First-principles data

| Formula | Space group | System | Functional | Remark | Result | lab value |
|---|---|---|---|---|---|---|
| CdSnAsP | #24 | point defect $\mathrm{C_{As}}$ | HSE06 | - | transition level above valence band (0/-1) 0.03 eV; transition level below conduction band (0/-1) 0.72 eV | - |
| CeOCl$_2$ | #194 | - | HSE06+D3 | - | volume 20.2 Å³/atom | - |
| MnFe$_3$Pt$_2$Al$_6$ | #107 | - | r²SCAN | doubtful: it relaxed to a cell whose proportions differ from the given one's by over 8% | net moment 0.49 μB/atom | - |
| PuGaSn | P6/mmm | 1 + 1 superlattice | r²SCAN | - | volume 23.3 Å³/atom | - |
| Ti$_3$Pt$_4$ | #139 | uniaxial [100] strain of +0.8% | PET-MAD-S 1.6 (machine-learned potential) | - | energy relative to the unstrained cell 0.072 meV/atom; uniaxial stress, positive in tension 0.212 GPa | - |
| inverse spinel dizinc stannate | #74 | point defect $\mathrm{Vac_{O}}$, Wyckoff site 8h, x = 0, y = 0.02, z = 0.23, growth conditions giving the lowest defect formation energy | r2SCAN with HSE06 band edges | further charges may be stable | formation energy with Fermi level at valence band top (charge +2) -2.58 eV; formation energy with Fermi level at valence band top (charge +1) -0.64 eV; formation energy with Fermi level at valence band top (charge 0) 1.42 eV | - |
| MgZn3Se2Te2 | P3m1 | at 6 GPa | HSE06 | - | change in volume -9.422 % | - |
| CoNiZn$_2$ | #225 | (110) face, 8.0-Å-thick slab | PBEsol | - | mean distance to the nearest neighbour 2.451 Å; distance between the film's outermost nuclei 6.481 Å; shortest distance between two atoms 2.426 Å | - |
| GeSb$_4$Se$_4$ | #164 | - | r2SCAN+rVV10 | - | field gradient's asymmetry (Ge) 0.00 | - |
| Li5Ag4CuSc6In4O20 | C2/m | - | r²SCAN | - | shear modulus 40 GPa; Young's modulus 107 GPa | - |
| SrCaPd$_2$In$_4$ | #38 | - | r²SCAN | - | states at the Fermi level 0.36 per eV per atom | - |
| cadmium(II) sulfide | #186 | point defect $\mathrm{F_{S}}$, 2a site (0, 0, 0.13), most favorable growth conditions for the defect | r2SCAN+rVV10 with HSE06 band edges | further charges may be stable | formation energy with Fermi level in mid gap 0.50 eV | - |
| trimanganese tetroxide | #141 | - | r2SCAN+U | - | magnetisation 0.00 T; lead of parallel spins over the best other order -44 meV per magnetic atom | saturation magnetisation = 0.274 T (body-centred tetragonal, 0 K) |
| TiVCu | #129 | - | r²SCAN | The state that began with all its spins parallel has lost its moments, and lies 17 meV per spin above this order in r2SCAN, which is far less than parallel spins do in the model. So its spins don't follow the model, and none of these values can be relied on | Curie Weiss temperature -509 K | - |
| C12H20CuN10O6 | P-1 | - | r2SCAN+rVV10 | - | energy of formation -0.19 eV/atom | - |
| ThIr$_3$B$_2$ | #191 | - | r²SCAN | - | interband ε2 (3 eV) 17; interband ε2 (5 eV) 9.9 | - |